Computed values

1. NaIn3F6 in Fm-3m: r²SCAN total spin moment 0.00 μB/formula unit
2. HfV2PtS8 in C2/m: MVS (remark: another spin order may be lower) total magnetic moment 1.99 μB per formula unit